{"formula": "Ba3GeSi2O9", "sg": "P1", "xc": "DFT-r2SCAN", "unit cell volume [Å³]": 260.4, "number of atoms in the cell": 15}
{"formula": "Mg2CdZnSe4", "sg": "I-42m", "xc": "DFT-r2SCAN", "volume of the unit cell [Å³]": 415.0, "number of formula units Z": 2}
{"formula": "potassium hexafluoroarsenate(V) (KAsF6)", "sg": "R-3", "xc": "DFT (LDA)", "volume of the unit cell (hexagonal axes) [Å³]": 292.7, "number of formula units Z": 3}
{"formula": "HfTa4C5", "sg": "P63/mmc", "xc": "DFT-PBE", "unit cell volume (20 atoms) [Å³]": 231.2}
{"formula": "NaPuF5", "sg": "P-1", "xc": "DFT-r2SCAN", "volume of the unit cell (Z = 2) [Å³]": 195.6}
{"formula": "Tl8SeS4Te3", "sg": "Cmm2", "xc": "DFT-PBEsol", "unit-cell volume [Å³]": 898.3, "number of formula units Z": 2, "volume per atom [Å³]": 28.07}
{"formula": "GaBAs2", "sg": "R3m", "xc": "CHGNet 0.3.0 (machine-learned potential)", "remark": "doubtful: it relaxed to a cell whose proportions differ from the given one's by over 8%", "unit cell volume (hexagonal axes) [Å³]": 218.1, "number of formula units Z": 3, "volume per atom [Å³]": 18.18}
{"formula": "CsKSe", "sg": "P4/nmm", "xc": "DFT-HSE06", "unit cell volume (6 atoms) [Å³]": 242.7}
{"formula": "ordered Ga0.5Al0.5BN2", "sg": "Pmm2", "xc": "rVV10", "unit cell volume (8 atoms) [Å³]": 90.11}
{"formula": "Mg2Al2Te5", "sg": "P-3m1", "xc": "r2SCAN+rVV10", "volume of the conventional unit cell [Å³]": 268.7, "number of atoms in the cell": 9}
{"formula": "MgHgO2", "sg": "P3m1", "xc": "PET-OMat-S (machine-learned potential)", "unit cell volume (4 atoms) [Å³]": 60.12}
{"formula": "Nb2Se3Te", "sg": "P-6m2", "xc": "rVV10", "volume of the unit cell (12 atoms) [Å³]": 290.3}
{"formula": "K2LiAlH6", "sg": "Fm-3m", "xc": "WC", "volume of the conventional unit cell (Z = 4) [Å³]": 458.9}
{"formula": "aragonite-type barium carbonate", "xc": "r2SCAN+rVV10", "volume of the conventional unit cell (Z = 4) [Å³]": 298.2}
{"formula": "Li5NbO5", "sg": "C2/m", "xc": "DFT-HSE06", "unit cell volume [Å³]": 211.3, "number of atoms in the cell": 22}
{"formula": "NiPd4Hg3", "sg": "P4/mmm", "xc": "DFT-r2SCAN", "unit cell volume [Å³]": 130.8, "number of formula units Z": 1}
{"formula": "CsTlZn2P2", "sg": "P-3m1", "xc": "MS-B86bl", "volume of the conventional unit cell (Z = 1) [Å³]": 158.2}
{"formula": "Ag3InI6", "sg": "P21", "xc": "r2SCAN+rVV10", "unit cell volume (20 atoms) [Å³]": 744.0, "volume per atom [Å³]": 37.20}
{"formula": "zinc-blende AlP", "sg": "F-43m", "xc": "MS2", "volume of the unit cell [Å³]": 164.1, "number of atoms in the cell": 8, "volume per atom [Å³]": 20.52}
{"formula": "Li2MgCdSb2", "sg": "P-4m2", "xc": "LAK", "volume of the unit cell [Å³]": 155.0, "number of atoms in the cell": 6, "volume per atom [Å³]": 25.83}
{"formula": "VCrMn4Co6B6", "sg": "Pm", "xc": "DFT-r2SCAN", "volume of the unit cell (18 atoms) [Å³]": 167.4, "volume per atom [Å³]": 9.300}
{"formula": "germanium carbide (GeC)", "sg": "Pm", "xc": "DFT-r2SCAN", "unit-cell volume [Å³]": 150.4, "number of formula units Z": 6, "volume per atom [Å³]": 12.53}
{"formula": "Sb2AsS2", "sg": "C2/m", "xc": "optB86b-vdW", "cell volume (Z = 4) [Å³]": 485.0}
{"formula": "SrMg4", "sg": "Fmmm", "xc": "BEEF-vdW", "unit-cell volume (Z = 4) [Å³]": 601.3}
{"formula": "Ti2(CN2)N2", "sg": "P-3m1", "xc": "DFT-r2SCAN", "conventional cell volume (7 atoms) [Å³]": 73.36, "volume per atom [Å³]": 10.48}
{"formula": "C6H7NTe3", "sg": "P21/m", "xc": "HSE06+D3", "unit-cell volume (Z = 2) [Å³]": 526.7}
{"formula": "SnSi4", "sg": "R3m", "xc": "r2SCAN+rVV10", "cell volume (hexagonal axes) [Å³]": 680.0, "number of formula units Z": 6}
{"formula": "Na2PbPuI8", "sg": "P2/m", "xc": "r2SCAN+U", "unit cell volume (12 atoms) [Å³]": 515.2, "volume per atom [Å³]": 42.93}
{"formula": "ordered Hf0.5Zr0.5GeO4", "sg": "I-4", "xc": "MACE-MPA-0 (machine-learned potential)", "volume of the unit cell [Å³]": 257.2, "number of atoms in the cell": 24, "volume per atom [Å³]": 10.71}
{"formula": "In3AlGa2P3As3", "sg": "P31c", "xc": "DFT-PBE", "unit-cell volume [Å³]": 600.1, "number of atoms in the cell": 24, "volume per atom [Å³]": 25.00}
{"formula": "CoNi3Si4", "sg": "R3", "xc": "DFT-PBEsol", "unit cell volume (hexagonal axes, 24 atoms) [Å³]": 262.1}
{"formula": "C18H12Br4", "sg": "P-1", "xc": "PET-MAD-S 1.6+D3(BJ) (machine-learned potential)", "volume of the conventional unit cell [Å³]": 431.1, "number of atoms in the cell": 34}